FeOsO4 in I4_1md, No. 109
functional: r²SCAN+U
volume of the unit cell: 255.6 Å³
number of formula units Z: 4

MgAuIn in F-43m, No. 216
functional: DFT-HSE06
volume of the unit cell: 271.2 Å³
number of atoms in the cell: 12

Mn6PtPd in Fm-3m, No. 225
functional: PET-OMat-S (machine-learned potential)
volume of the unit cell: 392.0 Å³
number of formula units Z: 4

RbFeMo2O8 in P-3
functional: DFT-PBEsol
remark: not the ground state
volume of the unit cell (Z = 1): 209.2 Å³
volume per atom: 17.44 Å³

YCuOSe in P4/nmm, No. 129
functional: DFT-PBEsol
volume of the unit cell: 126.8 Å³
number of atoms in the cell: 8
volume per atom: 15.85 Å³

Ba2Ca8ZnCd in I4/mmm, No. 139
functional: DFT-HSE06
volume of the unit cell: 993.9 Å³
number of formula units Z: 2

Ba2GeO4 in I4/mmm
functional: DFT-r2SCAN
volume of the unit cell (14 atoms): 208.0 Å³

YAl3Te4 in I422, No. 97
functional: SevenNet-0 (machine-learned potential)
volume of the unit cell (16 atoms): 443.3 Å³